Computed values

RbSr2NpO6 (space group P21/c), 237Np Mössbauer parameters
functional: r²SCAN
Np Mössbauer shift δ (w.r.t. NpAl2): -83 mm/s
Np quadrupole coupling constant: 51.14 mm/s
electric field gradient (EFG) V_zz at neptunium nuclei: 26.1 ×10²¹ V/m²
η_Q(Np): 0.85

Hg3Zn3SeTe5 (space group Pm), Cu substitutional on Hg (Cu_Hg) (site 3 of 3), substitution level 1/6
functional: HSE06
calculated max. energy gap near E_F: 0.654 eV
calculated energy of the lowest unoccupied state relative to the highest occupied state: 0.000 eV

BaNb4O11(10-10) surface (space group P6322), top layer half a layer of Nb2O2, then 2 O and 2 O, from the bulk band edges
functional: r²SCAN
surface IP: 8.41 eV

Y3GeN2 (space group P63/mmc)
functional: r²SCAN+rVV10
calculated energy gap: 0.00 eV

C28H18N4O8Zn2 (space group P-1)
functional: r²SCAN+rVV10
stiffness matrix element C45: 0.1 GPa
stiffness matrix element C46: 3.9 GPa
stiffness matrix element C56: 6.6 GPa

In2O3 (space group Ia-3), Ga migration by the interstitial mechanism, bixbyite, charge +3
functional: r²SCAN
migration barrier for 3D percolation: 1.01 eV

MnCr2SnO6 (space group R3)
functional: r²SCAN
unit-cell parameter a: 5.177 Å
unit-cell edge length c: 13.84 Å
density: 5.795 g/cc
mean nearest-neighbour (NN) spacing: 1.996 Å

TlYHgS3 (space group Cmcm)
functional: r²SCAN+rVV10
calculated direct gap E_g^dir: 2.16 eV
calculated band gap with SOC: 1.70 eV